We ran r²SCAN+U on Ag2FeScO4 in P-3m1 (at 600 K) and found that its median mean free path of heat carriers is 17 nm, its median vg (heat carriers) is 3.8 km s⁻¹ and its thermal-conductivity-weighted median phonon lifetime is 4.7 ps.